Computed values

We ran DFT-r2SCAN on NiIr2Cu (space group C2/m) and found that its cell volume V (Z = 2) is 103.3 Å³. When PdNiPb (space group P4/nmm) is calculated with SevenNet-0 (machine-learned potential), the cell volume V (6 atoms) is 105.7 Å³. We ran DFT-PBEsol on D022 ZrAl3 (space group I4/mmm) and found that its cell volume V (Z = 2) is 138.3 Å³ and its volume per atom is 17.29 Å³. We ran DFT-PBEsol on Pb2BiNbO6 (space group I4/m) and found that its cell volume V (20 atoms) is 295.2 Å³. When AlCl3 (space group C2/m) is calculated with r²SCAN+rVV10, the cell volume V (Z = 4) is 352.8 Å³ and the volume per atom is 22.05 Å³. When CsBa4Nb3O12 (space group R-3m) is calculated with DFT-r2SCAN, the cell volume V (hexagonal axes, Z = 6) is 2204 Å³ and the volume per atom is 18.37 Å³. We ran PET-OMat-S (machine-learned potential) on Ta2WC3 (space group Cmcm) and found that its cell volume V is 263.5 Å³, its number of atoms in the cell is 24 and its volume per atom is 10.98 Å³. When tetragonal FeSi2 is calculated with RPBE, the cell volume V (3 atoms) is 38.51 Å³ and the volume per atom is 12.84 Å³. When ScCuTe2 (space group P3m1) is calculated with MACE-MPA-0 (machine-learned potential), the cell volume V is 105.1 Å³ and the number of formula units Z is 1. When CaPdAlGe (space group R3m) is calculated with DFT (LDA), the cell volume V (hexagonal axes, 12 atoms) is 236.7 Å³ and the volume per atom is 19.73 Å³. When TiO2-II (space group Pbcn) is calculated with MACE-MPA-0 (machine-learned potential), the cell volume V is 126.9 Å³ and the number of atoms in the cell is 12. We ran DFT-PBEsol on CoPt2Ni (space group R-3m) and found that its cell volume V (hexagonal axes, 12 atoms) is 156.5 Å³ and its volume per atom is 13.04 Å³. When chalcopyrite CuFeS2 is calculated with N12 (remark: not the ground state; doubtful), the cell volume V (16 atoms) is 255.7 Å³. We ran r²SCAN+rVV10 on Sm4Ni10As7 (space group P-6) and found that its cell volume V is 973.3 Å³ and its number of atoms in the cell is 63. When AgIrS2 (space group R-3m) is calculated with DFT-PBEsol, the cell volume V (hexagonal axes) is 230.5 Å³, the number of formula units Z is 3 and the volume per atom is 19.21 Å³. We ran DFT-r2SCAN on Zr3Ta5V16 (space group P3m1) and found that its cell volume V is 370.8 Å³ and its number of atoms in the cell is 24. When InSn (space group P4/mmm) is calculated with DFT-HSE06, the cell volume V is 54.32 Å³ and the number of atoms in the cell is 2. We ran vdW-DF-cx on Eu2ZnGe2OS6 (space group P-421m) and found that its cell volume V (24 atoms) is 523.4 Å³. When Mg4GaSn2 (space group P1) is calculated with DFT-r2SCAN, the cell volume V (14 atoms) is 324.0 Å³. When ordered GeS0.5Se0.5 (space group R-3m) is calculated with SevenNet-0 (machine-learned potential), the cell volume V (hexagonal axes, 24 atoms) is 520.5 Å³ and the volume per atom is 21.69 Å³. When ordered HgS0.5Se0.5 (space group P3m1) is calculated with SevenNet-l3i5 (machine-learned potential), the cell volume V is 115.9 Å³ and the number of atoms in the cell is 4. We ran DFT-r2SCAN on ScFe22B6 (space group Fm-3m) and found that its cell volume V is 1234 Å³, its number of formula units Z is 4 and its volume per atom is 10.64 Å³. When Mn3Al2VO8 (space group C2/m) is calculated with PBE+U, the cell volume V (28 atoms) is 306.9 Å³ and the volume per atom is 10.96 Å³. We ran DFT-r2SCAN on PbHgS2 (space group I4/mcm) and found that its cell volume V is 368.8 Å³ and its number of formula units Z is 4.